First-principles data

tetragonal Ag2BeSiS4 in I-4, tetragonal, electrons as charge carriers by HSE06 + spin-orbit coupling -> Seebeck coefficient at 900 K (doping 1e+18 per cm³) -516 μV/K, Seebeck coefficient at 900 K (doping 1e+19 per cm³) -323 μV/K, Seebeck coefficient at 900 K (doping 1e+20 per cm³) -166 μV/K
trigonal LiTlMnCl6 in P312, trigonal by r2SCAN+U+rVV10 shifted to the HSE06 gap -> computed onset above band gap 0.23 eV, onset of direct absorption at 10 per μm 2.51 eV, direct absorption at 589 nm 0.32 per μm, efficiency of an ideal solar cell 0.5 μm thick by direct absorption 17.9 %